Simulation summary

In2Al2BAs3P2 (Cm) was studied in PET-OMat-S+D3(BJ) (machine-learned potential), where its unit-cell volume (Z = 2) equals 427.8 Å³ and its volume per atom equals 21.39 Å³.

ZrZnSi (Pnma) was studied in r2SCAN, where its volume of the conventional unit cell equals 195.5 Å³ and its number of formula units Z equals 4.

Within PET-OMat-S+D3(BJ) (machine-learned potential), Bi₃SbS₂Te₄ (R3m) is found to have a volume of the conventional unit cell (hexagonal axes, Z = 3) of 909.7 Å³.

Within BEEF-vdW, NaTlS₂ (R3̄m) is found to have a unit-cell volume (hexagonal axes) of 277.7 Å³ and a number of formula units Z of 3.

Within PET-OMat-S (machine-learned potential), Pb₃Si₂ (R3̄m) is found to have a cell volume (hexagonal axes, 30 atoms) of 994.0 Å³.

Within r2SCAN, La10Ge3Bi3 (P-62m) is found to have a cell volume V (Z = 1) of 524.3 Å³ and a volume per atom of 32.77 Å³.

FeMoPPb (Pm) was studied in PET-OMat-S (machine-learned potential), where its cell volume equals 134.1 Å³ and its number of atoms in the cell equals 8.

Within PBEsol, K3SiBr7 (P4/mbm) is found to have a unit cell volume (Z = 2) of 700.9 Å³.

TaMo (Fd3̄m) was studied in r2SCAN, where its unit cell volume (Z = 8) equals 267.4 Å³ and its volume per atom equals 16.71 Å³.

Within HSE06, ZnHg₂In₃P₃S₃ (Cm) is found to have a unit cell volume (24 atoms) of 596.5 Å³.

sodium bromide (P4₂/mnm) was studied in PBEsol, where its unit cell volume (8 atoms) equals 290.7 Å³.

Within r2SCAN, MgHfZn₂ (R3m) is found to have a volume of the unit cell (hexagonal axes, Z = 15) of 1064 Å³.

Within r2SCAN+rVV10, Tl₂BeGeTe₄ (I4̄2m) is found to have a unit cell volume of 471.8 Å³, a number of atoms in the cell of 16 and a volume per atom of 29.49 Å³.

marcasite-type osmium diphosphide (Pnnm) was studied in LDA, where its cell volume (Z = 2) equals 86.16 Å³ and its volume per atom equals 14.36 Å³.

Sr₂OTe (P4/nmm) was studied in r2SCAN, where its volume of the conventional unit cell (8 atoms) equals 219.0 Å³.

Within HSE06, Os4Si3Ge (R3) is found to have a unit cell volume (hexagonal axes, 24 atoms) of 328.4 Å³.

Within r2SCAN, Sr₁₇LaCoTi₆Ge₂O₃₆ (I4mm) is found to have a cell volume (126 atoms) of 1683 Å³ and a volume per atom of 13.36 Å³.

iridium disulphide (Pnma) was studied in HSE06, where its unit cell volume equals 395.8 Å³ and its number of atoms in the cell equals 24.

Cd2HgSSe2 (Cmc21) was studied in PET-MAD-S 1.6 (machine-learned potential), where its volume of the unit cell equals 670.3 Å³, its number of atoms in the cell equals 24 and its volume per atom equals 27.93 Å³.

Bi₂FeGaO₆ (R3) was studied in r2SCAN+U, where its unit-cell volume (hexagonal axes, 30 atoms) equals 371.4 Å³ and its volume per atom equals 12.38 Å³.

Within PBEsol, Ba₄S₃O (C2/m) is found to have a cell volume of 449.5 Å³ and a number of atoms in the cell of 16.

Within PBEsol, BeAg₂SiTeSe₃ (P1) is found to have a volume of the unit cell of 184.4 Å³, a number of atoms in the cell of 8 and a volume per atom of 23.05 Å³.

Within PBE, Mn₃Ag₂Cu (P3m1) (remark: doubtful) is found to have a conventional cell volume of 179.2 Å³, a number of formula units Z of 2 and a volume per atom of 14.93 Å³.

Within r2SCAN, LuY3 (Pm-3m) is found to have a cell volume V (4 atoms) of 128.6 Å³.